Formula; Symmetry; Case; Functional; Remark; Result; measured
K2ThBr6; No. 162; +2% uniaxial strain along [11-20]; HSE06+D3(BJ); -; "calculated lowest direct band-gap energy E_dir 5.563 eV; ΔE vs. the undeformed cell 0.577 meV/atom; applied uniaxial stress (σ > 0 for tension) 0.253 GPa"; -
c-BN(001)–YPt2 interface; -; -; r2SCAN with HSE06 band edges; this method failed its lab check; "electron Schottky barrier 4.30 eV; hole Schottky barrier 1.48 eV"; -
Li5SbSe4; No. 71; -; r2SCAN; -; "convex hull distance ΔE_hull 58 meV/atom; cohesive energy per atom 3.14 eV/atom; calculated density 3.69 g/cm^3; energy of formation including the spin-orbit interaction -1.083 eV/atom"; -
AgMo3O6(PO4)2; No. 11; (10-1) facet, top layer O, then MoO3, from the bulk band edges; r2SCAN+U; -; surface ionization potential (IP) 7.02 eV; -
CoSbSe; No. 29; -; r2SCAN; -; net magnetization 0.00 μB per atom; -
Ba2As; No. 139; Sn-on-As substitution (SnAs), 1 in 10; r2SCAN; -; "unit-cell parameter a 5.077 Å; c-axis length 18.08 Å; mean dopant–neighbour distance over the 9 closest atoms 3.614 Å; change in average atomic volume 2.229 %"; -
cesium tribromide; No. 166; -; HSE06+BSE; -; "binding energy E_b of the lowest-energy direct exciton 3.204 eV; lowest bright exciton energy 2.671 eV"; -
ZrTaV2Se6; Pmc21; -; r2SCAN+rVV10; -; "maximum atomic magnetic moment μ_max 2.18 μ_B; J_s 0.00 T; absolute DOS spin polarization at E_F 0.00 %; E(lowest non-FM order) − E(FM) -91 meV per magnetic atom"; -
Fm-3m NaBr(110) on P4/mmm K2PdCl4(201); -; -; r2SCAN+rVV10; -; "work of separation per unit area 0.23 J m-2; d_min (film–substrate) 2.77 Å; interface dipole potential 0.18 eV"; -
CaInBi; Cmcm; -; r2SCAN+rVV10; -; bulk modulus 40 GPa; -
Nb8O3(PO4)(P2O7)7; No. 1; -; r2SCAN; -; average electron effective mass 6.30 m0; -
Hf3Pd; P4/mmm; -; r2SCAN; -; N(E_F) including spin-orbit coupling 0.91 per eV per atom; -
KNpSnCl6; No. 163; -; r2SCAN+U; -; "electric field gradient (EFG) V_zz at potassium nuclei 0.24 ×10²¹ V/m²; quadrupole asymmetry parameter for potassium 0.00; K quadrupolar coupling magnitude 0.346 MHz; highest-frequency K NQR line 0.173 MHz; electric field gradient (EFG) V_zz at tin nuclei 2.22 ×10²¹ V/m²; quadrupole asymmetry parameter for tin 0.00"; -
Ca2Au3Sn; No. 69; -; r2SCAN; -; "Bader partial charge averaged over Ca sites 1.44 e; Bader partial charge averaged over Au sites -0.91 e; Bader partial charge averaged over Sn sites -0.17 e"; -
Fe0.75Mn0.25Pt; No. 123; disordered solid solution; r2SCAN; One of its two starts of the spins gave no result, and may have been far lower, so its energies are only upper limits; E_form -0.41 eV/atom; -
La3ScZn4; No. 123; Zr-on-Sc substitution (ZrSc), 1 in 4; r2SCAN; -; "unit-cell parameter a 3.571 Å; c-axis length 15.11 Å; mean dopant–neighbour distance over the 8 closest atoms 2.850 Å; change in average atomic volume -0.322 %"; -
Li2Cd2TeO6; No. 12; -; r2SCAN; -; "Te–O nearest-neighbor distance 1.93 Å; Li–O nearest-neighbor distance 2.03 Å; Cd–O nearest-neighbor distance 2.31 Å"; -
CuAlCr4Se8; No. 216; -; r2SCAN; -; "convex hull distance ΔE_hull 0.0 meV/atom; cohesive energy per atom 3.82 eV/atom; calculated density 5.36 g/cm^3"; -
ε-bismuth oxide; -; -; r2SCAN; -; "calculated density 8.50 g/cm^3; E_compound − E_competing phases -40 meV/atom; cohesive energy per atom 3.90 eV/atom"; "Bi2O3 (monoclinic, P21/c): cohesive energy = 3.573 eV per atom (0 K); Bi2O3 (α (bismite), P21/c): density = 9.371 g/cm³ (X-ray)"
ThPd; No. 62; (102) facet; r2SCAN; -; work function Φ 3.27 eV; -
ZrTi6N7; No. 139; -; PBEsol; -; E_form -1.89 eV/atom; -
bixbyite In2O3; Ia-3; Sn on In's site next to interstitial F; PBE0; "Sn_In–F_i(+1) is lower with its parts further apart; F_i can rearrange into a lower defect"; pairing energy (positive if bound) for Sn_In^{•} + F_i^{×} -> (Sn_In-F_i)^{•} -0.13 eV; -
ordered Si0.5Ge0.5O2; No. 4; -; SevenNet-0 (machine-learned potential); -; cell volume per atom 15.5 A^3/atom; -
C12H8N4NiO2; No. 14; -; r2SCAN+rVV10 shifted to the HSE06 gap; -; "long-wavelength refractive index 1.86; high-frequency dielectric constant 3.46; index of refraction at 589 nm 1.94; optical anisotropy Δn in the long-wavelength limit 0.306; Δn at 589 nm 0.348; Abbe value 12"; -
RbAg(SO4)2; No. 2; -; r2SCAN + spin-orbit coupling; -; r2SCAN band gap with spin-orbit coupling 1.18 eV; -
molybdenum mononitride; No. 139; on the lattice of CrN; r2SCAN; -; calculated VBM–CBM gap 0.00 eV; unstrained MoN (phase not stated): band gap = 0 eV (a metal, no gap)
Ba2Ga3Bi2; No. 12; -; r2SCAN+rVV10; -; "ε_1 at 633 nm 5.5; imaginary permittivity ε″ at 633 nm 17"; -
Ca2ScGaS5; No. 36; -; r2SCAN; -; "n (E ∥ a) 2.451; refractive index n_b (E ∥ b) 2.368; refractive index for polarisation parallel to the c-axis 2.379"; -
HfZr2NiPd3As4; Pm; -; r2SCAN; -; "plasma energy ħω_p 0.97 eV; root-mean-square Fermi velocity 2.26 ×10⁵ m/s; product of electrical resistivity ρ and carrier mean free path λ 127 ×10⁻¹⁶ Ω m²; lowest plasma frequency ω_p 0.65 eV; max. plasma freq. 1.21 eV; electrical resistivity times electron mean free path (ρ·λ) for transport along the best axis 77.5 ×10⁻¹⁶ Ω m²"; -
AlTeI; No. 14; -; r2SCAN; -; bulk modulus 11 GPa; -
La3ZnIn2; No. 123; -; WC; -; DOS within ~0.2 eV of E_F 0.845 states/eV per atom; -
BaCuF4; No. 36; -; r2SCAN and HSE06; -; static relative permittivity 10.9; -